{"formula": "Ge2MgO7Sr2", "sg": "P-421m, tetragonal", "xc": "a learned potential, harmonic, on a structure that the potential relaxed and DFT didn't", "first phononic band gap edge ratio from a machine-learned interatomic potential (upper/lower, 1 when there is no gap)": 1.03, "MLIP zero-point energy E_ZPE [meV per atom]": 68.5, "vibrational entropy at 298 K by a learned potential [J/(mol K)]": 256}
{"formula": "Rb3MgH5", "sg": "Immm", "xc": "PET-MAD, harmonic (on a structure that the potential relaxed and DFT didn't)", "first phononic band gap edge ratio from a machine-learned interatomic potential (upper/lower, 1 when there is no gap)": 1.51, "MLIP zero-point energy E_ZPE [meV per atom]": 88.4, "vibrational entropy at 298 K by a learned potential [J/(mol K)]": 199.8, "harmonic heat capacity at 298 K by a learned potential [J/(mol K)]": 144.0}
{"formula": "LiPdH", "sg": "P4/mmm", "case": "element: Pd", "xc": "a learned potential, harmonic, on a structure that the potential relaxed and DFT didn't", "first phononic band gap edge ratio from a machine-learned interatomic potential (upper/lower, 1 when there is no gap)": 1.42, "MLIP zero-point energy E_ZPE [meV per atom]": 92.4, "vibrational entropy at 298 K by a learned potential [J/(mol K)]": 56.4, "centroid of the Pd partial VDOS from a machine-learned force field (MLFF) [cm⁻¹]": 129, "one-dimensional root-mean-square displacement of palladium at 298 K (MLIP) [Å]": 0.081}
{"formula": "Ga2Sn4Sr", "sg": "Pm, monoclinic", "case": "element: Sr", "xc": "PET-MAD, harmonic (on a structure that the potential relaxed and DFT didn't)", "first phononic band gap edge ratio from a machine-learned interatomic potential (upper/lower, 1 when there is no gap)": 1.04, "MLIP zero-point energy E_ZPE [meV per atom]": 22.1, "vibrational entropy at 298 K by a learned potential [J/(mol K)]": 300.3, "harmonic heat capacity at 298 K by a learned potential [J/(mol K)]": 168.7, "centroid of the Sr partial VDOS from a machine-learned force field (MLFF) [cm⁻¹]": 74, "one-dimensional root-mean-square displacement of strontium at 298 K (MLIP) [Å]": 0.147}
{"formula": "BaLi6Pd", "sg": "Cm, monoclinic", "case": "element: Ba", "xc": "PET-MAD, harmonic (on a structure that the potential relaxed and DFT didn't)", "first phononic band gap edge ratio from a machine-learned interatomic potential (upper/lower, 1 when there is no gap)": 1.2, "MLIP zero-point energy E_ZPE [meV per atom]": 35.8, "vibrational entropy at 298 K by a learned potential [J/(mol K)]": 266.4, "harmonic heat capacity at 298 K by a learned potential [J/(mol K)]": 182.4, "centroid of the Ba partial VDOS from a machine-learned force field (MLFF) [cm⁻¹]": 57, "one-dimensional root-mean-square displacement of barium at 298 K (MLIP) [Å]": 0.171}
{"formula": "HgIn4Ni", "sg": "Cmmm, orthorhombic", "xc": "a learned potential, harmonic, on a structure that the potential relaxed and DFT didn't", "first phononic band gap edge ratio from a machine-learned interatomic potential (upper/lower, 1 when there is no gap)": 1.14, "MLIP zero-point energy E_ZPE [meV per atom]": 18.7, "vibrational entropy at 298 K by a learned potential [J/(mol K)]": 290.4}
{"formula": "Cu8P15Sr4", "sg": "C2/c, monoclinic", "case": "element: Sr", "xc": "a learned potential, harmonic, on a structure that the potential relaxed and DFT didn't", "first phononic band gap edge ratio from a machine-learned interatomic potential (upper/lower, 1 when there is no gap)": 1.03, "MLIP zero-point energy E_ZPE [meV per atom]": 40.9, "vibrational entropy at 298 K by a learned potential [J/(mol K)]": 778, "centroid of the Sr partial VDOS from a machine-learned force field (MLFF) [cm⁻¹]": 91, "one-dimensional root-mean-square displacement of strontium at 298 K (MLIP) [Å]": 0.119}
{"formula": "Li2LuGa", "sg": "Fm-3m", "case": "element: Lu", "xc": "a learned potential, harmonic, on a structure that the potential relaxed and DFT didn't", "first phononic band gap edge ratio from a machine-learned interatomic potential (upper/lower, 1 when there is no gap)": 1.32, "MLIP zero-point energy E_ZPE [meV per atom]": 44.5, "vibrational entropy at 298 K by a learned potential [J/(mol K)]": 122.0, "centroid of the Lu partial VDOS from a machine-learned force field (MLFF) [cm⁻¹]": 69, "one-dimensional root-mean-square displacement of lutetium at 298 K (MLIP) [Å]": 0.122}
{"formula": "F8PbTh", "sg": "P-4, tetragonal", "xc": "PET-MAD, harmonic (on a structure that the potential relaxed and DFT didn't)", "first phononic band gap edge ratio from a machine-learned interatomic potential (upper/lower, 1 when there is no gap)": 1, "MLIP zero-point energy E_ZPE [meV per atom]": 46.3, "vibrational entropy at 298 K by a learned potential [J/(mol K)]": 258, "harmonic heat capacity at 298 K by a learned potential [J/(mol K)]": 217}
{"formula": "ullmannite-type PdSSb", "xc": "a learned potential, harmonic, on a structure that the potential relaxed and DFT didn't", "first phononic band gap edge ratio from a machine-learned interatomic potential (upper/lower, 1 when there is no gap)": 1.17, "MLIP zero-point energy E_ZPE [meV per atom]": 32.4, "vibrational entropy at 298 K by a learned potential [J/(mol K)]": 98.7}
{"formula": "Ba3CaMn3O9", "sg": "P-6m2, hexagonal", "xc": "PET-OMat, harmonic, on a structure that the potential relaxed and DFT didn't", "first phononic band gap edge ratio from a machine-learned interatomic potential (upper/lower, 1 when there is no gap)": 1, "MLIP zero-point energy E_ZPE [meV per atom]": 53.4, "vibrational entropy at 298 K by a learned potential [J/(mol K)]": 389}
{"formula": "H3HfTi", "sg": "Cmme, orthorhombic", "case": "element: H", "xc": "PET-OMat, harmonic (on a structure that the potential relaxed and DFT didn't)", "first phononic band gap edge ratio from a machine-learned interatomic potential (upper/lower, 1 when there is no gap)": 4.02, "MLIP zero-point energy E_ZPE [meV per atom]": 149.5, "vibrational entropy at 298 K by a learned potential [J/(mol K)]": 73.0, "harmonic heat capacity at 298 K by a learned potential [J/(mol K)]": 54.5, "centroid of the H partial VDOS from a machine-learned force field (MLFF) [cm⁻¹]": 1232, "one-dimensional root-mean-square displacement of hydrogen at 298 K (MLIP) [Å]": 0.135}
{"formula": "Ba2Mn2O5", "sg": "I4/mmm, tetragonal", "xc": "PET-OMat, harmonic, on a structure that the potential relaxed and DFT didn't", "first phononic band gap edge ratio from a machine-learned interatomic potential (upper/lower, 1 when there is no gap)": 1.05, "MLIP zero-point energy E_ZPE [meV per atom]": 42.6, "vibrational entropy at 298 K by a learned potential [J/(mol K)]": 249.3}
{"formula": "YSb3F12", "sg": "Cm", "xc": "PET-MAD, harmonic (on a structure that the potential relaxed and DFT didn't)", "first phononic band gap edge ratio from a machine-learned interatomic potential (upper/lower, 1 when there is no gap)": 1.02, "MLIP zero-point energy E_ZPE [meV per atom]": 45.4, "vibrational entropy at 298 K by a learned potential [J/(mol K)]": 450, "harmonic heat capacity at 298 K by a learned potential [J/(mol K)]": 347}
{"formula": "Fe2O6Re", "sg": "P42/mnm, tetragonal", "xc": "PET-OMat, harmonic (on a structure that the potential relaxed and DFT didn't)", "first phononic band gap edge ratio from a machine-learned interatomic potential (upper/lower, 1 when there is no gap)": 1.09, "MLIP zero-point energy E_ZPE [meV per atom]": 62.1, "vibrational entropy at 298 K by a learned potential [J/(mol K)]": 177.3, "harmonic heat capacity at 298 K by a learned potential [J/(mol K)]": 177.3}
{"formula": "NaAuBi", "sg": "F-43m", "xc": "PET-MAD, harmonic (on a structure that the potential relaxed and DFT didn't)", "first phononic band gap edge ratio from a machine-learned interatomic potential (upper/lower, 1 when there is no gap)": 2.07, "MLIP zero-point energy E_ZPE [meV per atom]": 18.6, "vibrational entropy at 298 K by a learned potential [J/(mol K)]": 144.3, "harmonic heat capacity at 298 K by a learned potential [J/(mol K)]": 72.9}
{"formula": "defect chalcopyrite cadmium aluminum selenide (CdAl2Se4)", "xc": "a learned potential, harmonic, on a structure that the potential relaxed and DFT didn't", "first phononic band gap edge ratio from a machine-learned interatomic potential (upper/lower, 1 when there is no gap)": 1.46, "MLIP zero-point energy E_ZPE [meV per atom]": 36.0, "vibrational entropy at 298 K by a learned potential [J/(mol K)]": 234.5}
{"formula": "beta1-NiZn", "sg": "P4/mmm, tetragonal", "case": "element: Zn", "xc": "PET-OMAD, harmonic (on a structure that the potential relaxed and DFT didn't)", "first phononic band gap edge ratio from a machine-learned interatomic potential (upper/lower, 1 when there is no gap)": 1, "MLIP zero-point energy E_ZPE [meV per atom]": 34.4, "vibrational entropy at 298 K by a learned potential [J/(mol K)]": 59.8, "harmonic heat capacity at 298 K by a learned potential [J/(mol K)]": 46.4, "centroid of the Zn partial VDOS from a machine-learned force field (MLFF) [cm⁻¹]": 181, "one-dimensional root-mean-square displacement of zinc at 298 K (MLIP) [Å]": 0.073}
{"formula": "AgNaO4Sc2", "sg": "P-3m1, trigonal", "xc": "a learned potential, harmonic, on a structure that the potential relaxed and DFT didn't", "first phononic band gap edge ratio from a machine-learned interatomic potential (upper/lower, 1 when there is no gap)": 1, "MLIP zero-point energy E_ZPE [meV per atom]": 62.1, "vibrational entropy at 298 K by a learned potential [J/(mol K)]": 160.0}
{"formula": "Cl2H2OSn", "sg": "P212121, orthorhombic", "xc": "a learned potential, harmonic, on a structure that the potential relaxed and DFT didn't", "first phononic band gap edge ratio from a machine-learned interatomic potential (upper/lower, 1 when there is no gap)": 1.06, "MLIP zero-point energy E_ZPE [meV per atom]": 125.9, "vibrational entropy at 298 K by a learned potential [J/(mol K)]": 167.4}
{"formula": "Ce2RuN3H", "sg": "Immm", "case": "element: H", "xc": "a learned potential, harmonic, on a structure that the potential relaxed and DFT didn't", "first phononic band gap edge ratio from a machine-learned interatomic potential (upper/lower, 1 when there is no gap)": 1.17, "MLIP zero-point energy E_ZPE [meV per atom]": 73.0, "vibrational entropy at 298 K by a learned potential [J/(mol K)]": 145.6, "centroid of the H partial VDOS from a machine-learned force field (MLFF) [cm⁻¹]": 1001, "one-dimensional root-mean-square displacement of hydrogen at 298 K (MLIP) [Å]": 0.157}
{"formula": "Au3Bi2Tl", "sg": "P-6m2, hexagonal", "xc": "PET-MAD, harmonic (on a structure that the potential relaxed and DFT didn't)", "first phononic band gap edge ratio from a machine-learned interatomic potential (upper/lower, 1 when there is no gap)": 1, "MLIP zero-point energy E_ZPE [meV per atom]": 12.3, "vibrational entropy at 298 K by a learned potential [J/(mol K)]": 345.6, "harmonic heat capacity at 298 K by a learned potential [J/(mol K)]": 148.2}
{"formula": "AgKSe", "sg": "P4/nmm, tetragonal", "case": "element: Ag", "xc": "PET-MAD, harmonic (on a structure that the potential relaxed and DFT didn't)", "first phononic band gap edge ratio from a machine-learned interatomic potential (upper/lower, 1 when there is no gap)": 1, "MLIP zero-point energy E_ZPE [meV per atom]": 18.0, "vibrational entropy at 298 K by a learned potential [J/(mol K)]": 140.1, "harmonic heat capacity at 298 K by a learned potential [J/(mol K)]": 73.2, "centroid of the Ag partial VDOS from a machine-learned force field (MLFF) [cm⁻¹]": 62, "one-dimensional root-mean-square displacement of silver at 298 K (MLIP) [Å]": 0.165}
{"formula": "O12Sb4Tl3", "sg": "R-3, rhombohedral", "xc": "PET-MAD, harmonic (on a structure that the potential relaxed and DFT didn't)", "first phononic band gap edge ratio from a machine-learned interatomic potential (upper/lower, 1 when there is no gap)": 1.08, "MLIP zero-point energy E_ZPE [meV per atom]": 62.3, "vibrational entropy at 298 K by a learned potential [J/(mol K)]": 456, "harmonic heat capacity at 298 K by a learned potential [J/(mol K)]": 367}